Calculated properties

[r2SCAN] AgCoBa2N (space group P4/mmm, #123): unit-cell volume (5 atoms) = 118.5 Å³
[r2SCAN+rVV10] MgBiBa2Se5 (space group Cmc21, #36): cell volume V (36 atoms) = 1067 Å³